First-principles data

Crystal; Space group; Case; Method; Result
orthorhombic Ru2TaTi; Cmmm; substitutional Ni on the Ru site (Ni_Ru) (site 1 of 2), 1 of 12 replaced; DFT-r2SCAN; "lattice constant a 6.222 Å; lattice constant b 18.65 Å; lattice constant c 3.095 Å; mean distance from the doped site to its 14 nearest neighbours 2.867 Å; change in volume per atom -0.576 %"
ferroelectric sodium nitrite; -; -; DFT-r2SCAN; "electron Frohlich coupling 7.45; mean longitudinal polar phonon 42 meV"
monoclinic CFe2Si2Sr2; C2/m; -; DFT-r2SCAN; "states at the Fermi level per eV per atom of its element (Sr 4d) 0.29; states at the Fermi level per eV per atom of its element (Fe 3d) 1.01; states at the Fermi level per eV per atom of its element (Si 3p) 0.27; states at the Fermi level per eV per atom of its element (C 2p) 0.18"
orthorhombic GeNiZr; Pnma; uniaxially strained by +3% along [100]; DFT-r2SCAN; "density of states within about 0.4 eV of the Fermi level 0.417 states/eV per atom; energy relative to the unstrained cell 8.721 meV/atom; uniaxial stress, positive in tension 6.037 GPa"
triclinic Cl8CsIn2Zr; P-1; -; r2SCAN+rVV10; states at the Fermi level 0.25 per eV per atom
AgCd2GaS4; I-42m; -; DFT-r2SCAN; mean electron mass 0.18 m_e
tetragonal PdTi4; I4/mmm; -; DFT-r2SCAN; energy of formation -0.23 eV/atom
monoclinic AsFrH; C2/m; (010) surface plane, 5.7 Å thick layer; DFT-PBEsol; surface energy 0.25 J/m2
monoclinic Sr2Ru3O10(100)/orthorhombic SrBi2Ta2O9(110) interface; -; -; r2SCAN+rVV10; "shortest distance across 2.00 Å; interface dipole -1.53 eV"
orthorhombic iodine dioxide fluoride (IO2F); P2_12_12_1; -; r2SCAN+rVV10; "bulk over shear modulus 1.31; longitudinal sound speed 3.32 km/s; transverse sound speed 2.04 km/s; mean sound speed 2.26 km/s; Debye temperature 277 K; minimum lattice thermal conductivity 0.70 W/(m K)"
Fe3Pt; I4/mmm; -; DFT-r2SCAN; "reflectance (450 nm) 58 %; reflectance (550 nm) 59 %; reflectance (633 nm) 63 %; reflectance (650 nm) 62 %"
monoclinic K2LiNbO4; C2/m; -; DFT-r2SCAN; "energy above hull 7 meV/atom; cohesive energy 5.10 eV/atom; density 2.98 g/cm³"